DFT results

* tetragonal AlGaP2 (space group P-4m2): DFT (LDA) cell volume V (4 atoms) 80.34 Å³
* HgI (space group I4/mmm): PBEsol+D3(BJ) (remark: doubtful: it relaxed to a cell whose proportions differ from the given one's by over 8%) conventional cell volume 252.9 Å³, number of atoms in the cell 8
* trigonal As3Ga2In4N3 (space group P3m1): DFT-PBEsol unit cell volume 235.2 Å³, number of formula units Z 1, volume per atom 19.60 Å³
* monoclinic Cu2MgS2Se2Si (space group C2): DFT-r2SCAN volume of the unit cell (16 atoms) 322.9 Å³